PBEsol run on Sm₂CrMoO₈ in I4̄m2, tetragonal finished: volume of the conventional unit cell = 351.8 Å³, number of atoms in the cell = 24
r2SCAN run on WNi₂ in Immm, orthorhombic finished: volume of the conventional unit cell = 72.54 Å³, number of formula units Z = 2
r2SCAN run on TmTa₅B₁₂ in Pmmm, orthorhombic finished: volume of the conventional unit cell = 169.0 Å³, number of formula units Z = 1
PBEsol0+SOC run on BaSrS₂O₈ in R3̄, rhombohedral finished: volume of the conventional unit cell (hexagonal axes) = 512.2 Å³, number of formula units Z = 3
PET-OMat-S (machine-learned potential) run on Mg4RhPd2Au in R-3m finished: volume of the conventional unit cell (hexagonal axes, Z = 3) = 390.5 Å³
r2SCAN run on Mg₄Pt₄Si₃ in C2/c, monoclinic finished: volume of the conventional unit cell (Z = 4) = 739.6 Å³
r2SCAN run on Y₂Pd₄Pt₂B in I4/mmm, tetragonal finished: volume of the conventional unit cell = 292.1 Å³, number of formula units Z = 2, volume per atom = 16.23 Å³
LDA run on Sn4TeSSe6 in Cm finished: volume of the conventional unit cell = 600.1 Å³, number of atoms in the cell = 24